{"formula": "RhLaGe₂", "sg": "Cmcm, No. 63", "xc": "DFT (r2SCAN)", "rms displacement of La along the a axis at 298 K [Å]": 0.083, "rms vibrational amplitude of La in the b direction at 298 K [Å]": 0.080, "298 K rms displacement ⟨u_c²⟩^(1/2) of lanthanum atoms [Å]": 0.085, "rms displacement of Rh along the a axis at 298 K [Å]": 0.087, "rms vibrational amplitude of Rh in the b direction at 298 K [Å]": 0.078, "298 K rms displacement ⟨u_c²⟩^(1/2) of rhodium atoms [Å]": 0.084}
{"formula": "K2Ac2IrO7", "sg": "R-3c", "xc": "DFT (r2SCAN)", "energy above the convex hull [meV per atom]": 0.0, "atomisation energy per atom [eV atom⁻¹]": 5.31, "crystal density [g cm⁻³]": 7.30, "ΔEf with SOC [eV atom⁻¹]": -2.331}
{"formula": "NbTaO₅", "sg": "P2₁/c, No. 14", "xc": "DFT (r2SCAN)", "tantalum 5d occupation number per atom": 2.4, "barycentre of the filled part of the Ta 5d band referenced to the valence band edge Ev [eV]": -3.03, "niobium 4d occupation number per atom": 2.4, "barycentre of the filled part of the Nb 4d band referenced to the valence band edge Ev [eV]": -3.56, "oxygen 2p occupation number per atom": 4.8, "barycentre of the filled part of the O 2p band referenced to the valence band edge Ev [eV]": -2.08}
{"formula": "GaZn₄Ni₅", "sg": "P4/mmm, No. 123", "xc": "DFT (r2SCAN)", "electric field gradient Vzz at Ga [×10²¹ V/m²]": -2.76, "EFG asymmetry parameter η at the Ga site": 0.00, "unsigned quadrupole coupling constant (QCC) of Ga [MHz]": 11.4, "highest NQR transition frequency for Ga [MHz]": 5.71}
{"formula": "AlZnON", "sg": "Pmc2₁, No. 26", "case": "holes in the valence band", "xc": "HSE06+SOC", "maximum power factor divided by relaxation time at 300 K [×10¹⁰ W/(m K² s)]": 16, "maximum power factor divided by relaxation time at 600 K [×10¹⁰ W/(m K² s)]": 37, "maximum power factor divided by relaxation time at 900 K [×10¹⁰ W/(m K² s)]": 52}
{"formula": "K3TeS2", "sg": "P-62m", "xc": "r2SCAN+rVV10", "energy offset between the first and second valence bands [eV]": 0.00}
{"formula": "Mn₄MoSc", "sg": "F4̄3m, No. 216", "xc": "DFT (r2SCAN)", "remark": "metallic, and in good metals electrons carry most of the heat", "ratio of bulk to shear moduli (K/G)": 1.35, "compressional wave velocity [km s⁻¹]": 5.16, "transverse sound velocity [km s⁻¹]": 3.15, "average sound velocity [km s⁻¹]": 3.48, "θD [K]": 419, "κ_min [W m-1 K-1]": 1.0}
{"formula": "Ce2Ni7P4", "sg": "Pmn21", "xc": "DFT (r2SCAN)", "CIELAB lightness L*": 75, "CIE 1976 a* coordinate": 2, "CIELAB b* (+ yellow, − blue)": 6, "C*ab": 6}